DFT results

With r2SCAN, we obtain for Ba₂In₃Sn₄ in Cmce an unscreened plasma frequency of 3.23 eV, an rms band velocity at the Fermi level of 5.50 ×10⁵ m/s, a ρλ of 28.5 ×10⁻¹⁶ Ω m², a lowest plasma frequency ωp of 2.30 eV, a largest principal value of ωp of 3.72 eV and a resistivity–mean free path product along the best axis of 22.3 ×10⁻¹⁶ Ω m².